Simulation summary

compound  functional  remark  result
TiB2 (0001)/CaCO3 (0001) interface  r2SCAN+rVV10  this method failed a lab check: work of separation  interfacial work of separation 2.55 J m⁻²
Fm-3m Al(111) on I4/mcm Nb5Ge3(101)  r2SCAN+rVV10  -  interfacial work of separation 3.02 J m⁻²; shortest nearest-neighbour distance across the interface 2.58 Å; contact potential difference (CPD) 0.480 eV